Simulation summary

Within r2SCAN+rVV10, orthorhombic Al1 Ga1 S3 [Cmc2_1] is found to have a K/G of 1.74, a speed of sound (longitudinal) of 4.98 km s⁻¹, a transverse elastic wave velocity v_t of 2.84 km s⁻¹, an average speed of sound of 3.16 km s⁻¹, a characteristic Debye temperature Θ of 349 K and a theoretical minimum κ_L of 0.82 W/m·K.
Within r2SCAN+U, rhombohedral Ca3 Mn1 O6 Zn1 [R-3c] is found to have a K/G of 1.80, a speed of sound (longitudinal) of 7.33 km s⁻¹, a transverse elastic wave velocity v_t of 4.14 km s⁻¹, an average speed of sound of 4.60 km s⁻¹, a characteristic Debye temperature Θ of 606 K and a theoretical minimum κ_L of 1.7 W/m·K.
Within r2SCAN+rVV10, tetragonal ordered YSb0.2As0.8 [I4/m] (remark: metallic, and in good metals electrons carry most of the heat) is found to have a K/G of 1.48, a speed of sound (longitudinal) of 5.16 km s⁻¹, a transverse elastic wave velocity v_t of 3.08 km s⁻¹, an average speed of sound of 3.41 km s⁻¹, a characteristic Debye temperature Θ of 345 K and a theoretical minimum κ_L of 0.73 W/m·K.
Hf4C2TeSe [P-6m2] was studied in r2SCAN (remark: metallic, and in good metals electrons carry most of the heat), where its K/G equals 1.42, its speed of sound (longitudinal) equals 5.13 km s⁻¹, its transverse elastic wave velocity v_t equals 3.09 km s⁻¹, its average speed of sound equals 3.42 km s⁻¹, its characteristic Debye temperature Θ equals 398 K and its theoretical minimum κ_L equals 0.96 W/m·K.
tetragonal Au4 Mn1 Zn3 [P4/mmm] was studied in r2SCAN (remark: metallic, and in good metals electrons carry most of the heat), where its K/G equals 5.26, its speed of sound (longitudinal) equals 3.48 km s⁻¹, its transverse elastic wave velocity v_t equals 1.35 km s⁻¹, its average speed of sound equals 1.54 km s⁻¹, its characteristic Debye temperature Θ equals 182 K and its theoretical minimum κ_L equals 0.55 W/m·K.
orthorhombic Hf3 N1 Zr6 [Cmc2_1] was studied in r2SCAN (remark: metallic, and in good metals electrons carry most of the heat), where its K/G equals 1.86, its speed of sound (longitudinal) equals 4.70 km s⁻¹, its transverse elastic wave velocity v_t equals 2.63 km s⁻¹, its average speed of sound equals 2.93 km s⁻¹, its characteristic Debye temperature Θ equals 315 K and its theoretical minimum κ_L equals 0.72 W/m·K.
Sr2Pd6InGe [C2/m] was studied in r2SCAN (remark: metallic, and in good metals electrons carry most of the heat), where its K/G equals 2.54, its speed of sound (longitudinal) equals 3.78 km s⁻¹, its transverse elastic wave velocity v_t equals 1.92 km s⁻¹, its average speed of sound equals 2.15 km s⁻¹, its characteristic Debye temperature Θ equals 229 K and its theoretical minimum κ_L equals 0.54 W/m·K.
Within r2SCAN, inverse perovskite Yb3SnO (remark: metallic, and in good metals electrons carry most of the heat) is found to have a K/G of 1.33, a speed of sound (longitudinal) of 3.73 km s⁻¹, a transverse elastic wave velocity v_t of 2.28 km s⁻¹, an average speed of sound of 2.52 km s⁻¹, a characteristic Debye temperature Θ of 270 K and a theoretical minimum κ_L of 0.60 W/m·K.
tetragonal Ca5 In4 Mg1 [P4/mmm] was studied in r2SCAN (remark: metallic, and in good metals electrons carry most of the heat), where its K/G equals 1.60, its speed of sound (longitudinal) equals 4.05 km s⁻¹, its transverse elastic wave velocity v_t equals 2.36 km s⁻¹, its average speed of sound equals 2.62 km s⁻¹, its characteristic Debye temperature Θ equals 255 K and its theoretical minimum κ_L equals 0.52 W/m·K.
monoclinic Au1 Cu3 Pd1 [C2/c] was studied in r2SCAN (remark: metallic, and in good metals electrons carry most of the heat), where its K/G equals 3.71, its speed of sound (longitudinal) equals 4.29 km s⁻¹, its transverse elastic wave velocity v_t equals 1.91 km s⁻¹, its average speed of sound equals 2.16 km s⁻¹, its characteristic Debye temperature Θ equals 270 K and its theoretical minimum κ_L equals 0.80 W/m·K.
Within r2SCAN, CrFe2Pt [P4/mmm] (remark: metallic, and in good metals electrons carry most of the heat) is found to have a K/G of 1.63, a speed of sound (longitudinal) of 5.32 km s⁻¹, a transverse elastic wave velocity v_t of 3.09 km s⁻¹, an average speed of sound of 3.43 km s⁻¹, a characteristic Debye temperature Θ of 433 K and a theoretical minimum κ_L of 1.1 W/m·K.
Within r2SCAN, CaIr2GaP [P4/nmm] (remark: metallic, and in good metals electrons carry most of the heat) is found to have a K/G of 2.84, a speed of sound (longitudinal) of 4.82 km s⁻¹, a transverse elastic wave velocity v_t of 2.36 km s⁻¹, an average speed of sound of 2.65 km s⁻¹, a characteristic Debye temperature Θ of 308 K and a theoretical minimum κ_L of 0.81 W/m·K.
Within r2SCAN+rVV10, monoclinic Ba3 P4 Si2 [C2/c] is found to have a K/G of 1.74, a speed of sound (longitudinal) of 4.64 km s⁻¹, a transverse elastic wave velocity v_t of 2.65 km s⁻¹, an average speed of sound of 2.95 km s⁻¹, a characteristic Debye temperature Θ of 288 K and a theoretical minimum κ_L of 0.60 W/m·K.
Within r2SCAN, tetragonal Ca1 Ge2 Mg2 [I4/mmm] (remark: metallic, and in good metals electrons carry most of the heat) is found to have a K/G of 1.80, a speed of sound (longitudinal) of 5.15 km s⁻¹, a transverse elastic wave velocity v_t of 2.91 km s⁻¹, an average speed of sound of 3.23 km s⁻¹, a characteristic Debye temperature Θ of 343 K and a theoretical minimum κ_L of 0.77 W/m·K.
SrAgGa2 [Cmcm] was studied in r2SCAN (remark: metallic, and in good metals electrons carry most of the heat), where its K/G equals 1.64, its speed of sound (longitudinal) equals 3.90 km s⁻¹, its transverse elastic wave velocity v_t equals 2.26 km s⁻¹, its average speed of sound equals 2.51 km s⁻¹, its characteristic Debye temperature Θ equals 267 K and its theoretical minimum κ_L equals 0.60 W/m·K.
rhombohedral Ag1 Al12 Zn7 [R-3] was studied in r2SCAN (remark: metallic, and in good metals electrons carry most of the heat), where its K/G equals 12.6, its speed of sound (longitudinal) equals 4.38 km s⁻¹, its transverse elastic wave velocity v_t equals 1.17 km s⁻¹, its average speed of sound equals 1.34 km s⁻¹, its characteristic Debye temperature Θ equals 157 K and its theoretical minimum κ_L equals 0.58 W/m·K.
cubic Mg1 Ni1 Pt1 Sc1 [F-43m] was studied in r2SCAN (remark: metallic, and in good metals electrons carry most of the heat), where its K/G equals 3.68, its speed of sound (longitudinal) equals 4.46 km s⁻¹, its transverse elastic wave velocity v_t equals 1.99 km s⁻¹, its average speed of sound equals 2.25 km s⁻¹, its characteristic Debye temperature Θ equals 267 K and its theoretical minimum κ_L equals 0.75 W/m·K.
Within r2SCAN, rhombohedral ordered Ba2Ge0.5Si0.5 [R-3m] is found to have a K/G of 1.88, a speed of sound (longitudinal) of 3.01 km s⁻¹, a transverse elastic wave velocity v_t of 1.68 km s⁻¹, an average speed of sound of 1.87 km s⁻¹, a characteristic Debye temperature Θ of 159 K and a theoretical minimum κ_L of 0.29 W/m·K.
rhombohedral B1 P1 Pd6 [R-3] was studied in r2SCAN (remark: metallic, and in good metals electrons carry most of the heat), where its K/G equals 4.92, its speed of sound (longitudinal) equals 4.57 km s⁻¹, its transverse elastic wave velocity v_t equals 1.83 km s⁻¹, its average speed of sound equals 2.07 km s⁻¹, its characteristic Debye temperature Θ equals 253 K and its theoretical minimum κ_L equals 0.77 W/m·K.
tetragonal As2 Cd1 [I4_122] was studied in r2SCAN+rVV10, where its K/G equals 2.18, its speed of sound (longitudinal) equals 3.63 km s⁻¹, its transverse elastic wave velocity v_t equals 1.94 km s⁻¹, its average speed of sound equals 2.17 km s⁻¹, its characteristic Debye temperature Θ equals 221 K and its theoretical minimum κ_L equals 0.49 W/m·K.
Within r2SCAN, CoNi4Pt3 [P4/mmm] (remark: metallic, and in good metals electrons carry most of the heat) is found to have a K/G of 2.63, a speed of sound (longitudinal) of 4.88 km s⁻¹, a transverse elastic wave velocity v_t of 2.45 km s⁻¹, an average speed of sound of 2.75 km s⁻¹, a characteristic Debye temperature Θ of 352 K and a theoretical minimum κ_L of 1.0 W/m·K.
Within r2SCAN, cubic Ho1 Mn2 [Fd-3m] (remark: metallic, and in good metals electrons carry most of the heat) is found to have a K/G of 1.22, a speed of sound (longitudinal) of 3.94 km s⁻¹, a transverse elastic wave velocity v_t of 2.46 km s⁻¹, an average speed of sound of 2.71 km s⁻¹, a characteristic Debye temperature Θ of 300 K and a theoretical minimum κ_L of 0.68 W/m·K.
tetragonal In1 Pd5 Sc4 [P4/mmm] was studied in r2SCAN (remark: metallic, and in good metals electrons carry most of the heat), where its K/G equals 3.20, its speed of sound (longitudinal) equals 4.75 km s⁻¹, its transverse elastic wave velocity v_t equals 2.23 km s⁻¹, its average speed of sound equals 2.51 km s⁻¹, its characteristic Debye temperature Θ equals 286 K and its theoretical minimum κ_L equals 0.75 W/m·K.
Within r2SCAN, hexagonal Ca1 Ge2 Pd3 [P6/mmm] (remark: metallic, and in good metals electrons carry most of the heat) is found to have a K/G of 2.52, a speed of sound (longitudinal) of 4.81 km s⁻¹, a transverse elastic wave velocity v_t of 2.45 km s⁻¹, an average speed of sound of 2.75 km s⁻¹, a characteristic Debye temperature Θ of 312 K and a theoretical minimum κ_L of 0.78 W/m·K.